We ran r2SCAN+rVV10 on Rb3Dy2TmS6 (C2/m) and found that its unit-cell volume is 637.7 Å³ and its number of atoms in the cell is 24.
We ran PET-MAD-S 1.6+D3(BJ) (machine-learned potential) on AlLi$_2$F$_5$ (P4/mmm) and found that its cell volume is 95.11 Å³ and its number of atoms in the cell is 8.